Formula  Symmetry  Functional  Result
Al2Cu3AgCo2  R3m, No. 160  DFT (PBEsol)  conventional cell volume (hexagonal axes) 295.2 Å³; number of formula units Z 3
Al12Ag  R-3, No. 148  DFT (r2SCAN)  conventional cell volume (hexagonal axes, 39 atoms) 626.7 Å³
CdLu2Li2Te5  P3m1, No. 156  hybrid DFT (HSE06)  conventional cell volume (10 atoms) 293.3 Å³
ThCr2Si2-type Co2BaAs2  -  r2SCAN+rVV10  conventional cell volume 194.3 Å³; number of atoms in the cell 10
SiGe  Pmm2, No. 25  DFT (PBE)  conventional cell volume 175.4 Å³; number of atoms in the cell 8
ZrTi3O8  Cm  rigid-ion Morse (force field)  conventional cell volume 292.7 Å³; number of formula units Z 2
Sc8C3OSe3  R-3m, No. 166  DFT (r2SCAN)  conventional cell volume (hexagonal axes) 745.2 Å³; number of atoms in the cell 45
CuCo2O4H  P21/m, No. 11  r2SCAN+U  conventional cell volume (Z = 2) 140.5 Å³
Ir5Y  P6/mmm, No. 191  MACE-MPA-0 (machine-learned potential)  conventional cell volume 105.4 Å³; number of formula units Z 1
TaNi2Nd3O9  P21/c, No. 14  r2SCAN+U  conventional cell volume 741.0 Å³; number of atoms in the cell 60; volume per atom 12.35 Å³
rock salt ZnSe  -  r2SCAN+D3(BJ)  conventional cell volume 147.3 Å³; number of atoms in the cell 8; volume per atom 18.42 Å³
GaCu2Y2  Cmmm, No. 65  HSEsol  conventional cell volume (10 atoms) 195.6 Å³; volume per atom 19.56 Å³